DFT results

crystal & symmetry & case & theory & remark & result \\
\hline
Na3Ba2CaSb2Bi & Amm2 & - & HSE & - & hole conductivity effective mass (directional harmonic mean) 0.304 m_e; mixing enthalpy with respect to P-62m Na3Ba3Sb2Bi and P-62m Na3Ca3Sb2Bi 3.137 meV per atom \\
ordered Ta0.5Nb0.5Te2 & P1 & - & r2SCAN+rVV10 & - & mean atomic volume 26.6 Å³/atom \\
ordered Mg0.5Zn0.5O & Pmc2_1 & - & r²SCAN & - & average vibrational frequency of the magnesium atoms 359 cm-1; average vibrational frequency of the zinc atoms 186 cm-1; average vibrational frequency of the oxygen atoms 451 cm-1 \\
LuP3O9 & Cc & - & r²SCAN & - & lattice vibrational free energy at 50 K 97 meV per atom; lattice vibrational free energy at 100 K 95 meV per atom; lattice vibrational free energy at 200 K 87 meV per atom; lattice vibrational free energy at 298 K 72 meV per atom; lattice vibrational free energy at 600 K -4 meV per atom; lattice vibrational free energy at 1000 K -154 meV per atom \\
crystalline Cr3Ir on amorphous HfO2 & - & - & r²SCAN & a learned potential made the glass; this method failed its lab check & EWF 4.223 eV \\
B1 BaTe & - & Te 3d XPS peak, reference: NiTe2, in space group 164 & r²SCAN & - & core-electron binding energy (CEBE) measured from the VB top 571.16 eV; shift in binding energy -1.46 eV; initial-state contribution to the binding energy shift -2.73 eV; final-state contribution to the core-level shift 1.27 eV \\
C14H10Au2CuN6 & P2_1/c & - & r2SCAN+rVV10 & - & n-type DOS effective mass 13 m_e; effective conduction band density of states (300 K) 1.2e+21 per cm³; spacing of the two lowest conduction bands in the spin channel of the CBM 0.00 eV; ΔE from CBM to opposite-spin CBM 1.32 eV; mdh* 17 m_e; effective density of states in the valence band at 300 K 1.7e+21 per cm³ \\
MgCrV(PO4)2F2 & P1 & - & r2SCAN+U & - & effective density of states in the valence band at 300 K 1.5e+21 per cm³; separation of the two highest valence bands in the VBM spin channel 0.27 eV; energy distance to the opposite-spin VBM 1.39 eV \\
Ce5Gd2O13 & R3m & - & r²SCAN & - & E above hull 38 meV per atom; E_coh per atom 6.92 eV atom⁻¹; ρ 7.21 g/cm3 \\
Pb3ZnSn2S6 & C2/m & - & GGA-PBEsol & - & average electron effective mass 0.14 m_e \\
Ca3Ce2ThAs6 & C2/m & - & r2SCAN+rVV10 & - & principal component of the electric field gradient at the thorium site 8.86 ×10²¹ V/m²; EFG asymmetry (Th) 0.03; Th quadrupolar coupling constant CQ (absolute value) 666 MHz; highest-frequency Th NQR line 200 MHz \\
Rb2S2 & P-62m & - & r2SCAN+rVV10 and r2SCAN & - & elastic stiffness C11 32.4 GPa; elastic stiffness C12 18.8 GPa; elastic stiffness C13 14.4 GPa; elastic stiffness C33 22.0 GPa; elastic stiffness C44 11.7 GPa \\